DFT results

According to r2SCAN+rVV10, hexagonal cadmium sulfide (0001)A with a cubic platinum(111) overlayer (remark: this method failed a lab check: work of separation) has a work of separation W_sep of 2.01 J/m2.
According to r2SCAN, a vacancy–fluorine defect pair (V_Si–F_O) in hafnium silicate (I4_1/amd) (remark: the host may rearrange around F_O–v_Si(0); F_O–v_Si can rearrange into a lower defect; v_Si can rearrange into a lower defect) has an association energy (isolated defects minus complex) for F_O^• + V_Si′ → (F_O-V_Si)^× of 2.62 eV.
At the r2SCAN with spin–orbit coupling level, Ti2VIr2CuAl2 (P-4m2) shows an orbital moment μ_L of Cu for spins parallel to the c axis of 0.005 Bohr magnetons and a μ_orb of Cu (spins ∥ a) of 0.006 Bohr magnetons.
According to r2SCAN, AgRu(PO4)2 (C2/m) (temperature: 300 K) has an a-axis phonon thermal conductivity κ_ph of 2.8 W/(m K), a lattice contribution to the b-axis thermal conductivity of 4.3 W/(m K) and a lattice part of the thermal conductivity along c of 1.8 W/(m K).
At the r2SCAN+rVV10 level, molybdenum(110)/1L antimony telluride (remark: the sheet didn't stay whole) shows an ideal work of separation (unrelaxed) of 2.09 J/m2, an equilibrium interlayer distance d_eq of 2.41 angstrom, a work function Φ of the contact of 4.67 eV and a VL shift on addition of the two-dimensional layer of -0.330 eV.
At the HSE06 with spin–orbit coupling level, the SiGe (Ge content 68.75%)/SiGe (Ge content 56.25%) heterojunction on Si0.4375Ge0.5625(001) shows a CBM of Si0.4375Ge0.5625 relative to Si0.3125Ge0.6875 of -0.095 eV, a VBM of Si0.3125Ge0.6875 relative to Si0.4375Ge0.5625 of 0.131 eV, a computed bandgap of Si0.3125Ge0.6875 of 0.922 eV and a computed bandgap of Si0.4375Ge0.5625 of 0.958 eV.
At the r2SCAN shifted to the HSE06 gap level, AgTcO4Br (C2/m) shows a direct absorption onset at α = 10 μm⁻¹ of 1.59 eV and a limiting efficiency of a 0.5-micrometre-thick solar cell based on the direct absorption spectrum of 27.5 %.
At the r2SCAN+U level, Ca2MnSbO6 (P21/m) (at 300 K) shows a frequency below which phonons contribute 50% of κ_L of 74 cm-1 and a frequency below which phonons contribute 90% of κ_L of 269 cm-1.
According to r2SCAN, TiFe2Co3 (Cmmm) has a minimum Fe–Co interatomic distance of 2.46 angstrom and a minimum Ti–Co interatomic distance of 2.50 angstrom.
According to r2SCAN, Ba3SrSi2 (Pmc21) has a shear modulus G of 12.4 GPa, a modulus of elasticity in tension of 31.6 GPa, a Poisson's ratio (μ) of 0.28, a density of 4.10 g/cm3, a bulk modulus of elasticity of 23.6 GPa and a Ranganathan–Ostoja-Starzewski anisotropy index of 0.46.
According to r2SCAN, CaY2Sc (P4/mmm) has a g(E_F) of 0.46 per eV per atom.
At the HISS level, SC16 gallium arsenide (Pa-3) shows a computed lowest direct bandgap of 0.336 eV. Measurements on GaAs (cubic, F-43m) find a band gap of 1.42 eV (direct).